[DFT-r2SCAN] amorphous W58Ni28Si14 (remark: a learned potential made the glass; this method failed its lab check): total thermal conductivity at 300 K = 5.02 W/m-K, electronic part of the thermal conductivity (κ_el) at 300 K = 4.50 W/m-K, lattice thermal conductivity κ_L at 300 K = 0.52 W/m-K